With PBE+U, we obtain for TiZrO4 (space group #65) a unit cell volume of 144.3 Å³, a number of atoms in the cell of 12 and a volume per atom of 12.03 Å³.

With PBEsol, we obtain for Zr3NiO (space group #63) a unit cell volume (20 atoms) of 312.5 Å³ and a volume per atom of 15.63 Å³.